Calculated properties

At the r²SCAN level, Sc8Rb3S12 in #164 shows a bulk elastic modulus of 55 GPa.
According to r²SCAN, HgNaAs in #62 has a bulk elastic modulus of 43 GPa.